tetragonal Sr5Zn3 (No. 140)
functional: r2SCAN
remark: metallic, and in good metals electrons carry most of the heat
Pugh's ductility index (B/G): 1.92
speed of sound (longitudinal): 3.18 km s⁻¹
S-wave velocity V_S: 1.76 km s⁻¹
average speed of sound: 1.96 km s⁻¹
Debye temperature θ_D: 177 K
amorphous limit of the lattice thermal conductivity: 0.34 W m-1 K-1

Ca5Ni3 (I4/mcm)
functional: r2SCAN
spectral position of the reflectivity minimum: 450 nm
reflectance at the local minimum of the reflection spectrum: 53 %